Q: What does Boltzmann equation in r2SCAN+U, with Mg's mass set to 58.7 give for Mg3WO6 (R-3) (temperature: 300, mass of: Mg, mass: 58.7)?
A: The relative coherence contribution to the lattice thermal conductivity at 300 K (BTE, r2SCAN+U, mass of one element modified) is 20.70 %, the proportion of heat-carrying phonon scattering caused by 4-phonon interactions at 300 K (Peierls-Boltzmann equation, r2SCAN with a Hubbard U correction, one element assigned a different mass) is 7.8 %, the mean free path Λ50 at which the normalised cumulative κ_lat reaches 0.5 (r²SCAN+U BTE, one element's mass modified, T = 300 K) is 27.4 nm, the lattice thermal conductivity along the a axis at 300 K from the Boltzmann transport equation using r²SCAN+U, with the mass of one element altered is 3.27 W/m·K, the κph along b (300 K, Peierls–Boltzmann equation, r²SCAN+U, mass substitution on one element) is 3.27 W/m·K and the r²SCAN+U Boltzmann transport lattice thermal conductivity κ_lat along c at 300 K with one element assigned a different mass is 2.85 W/m·K.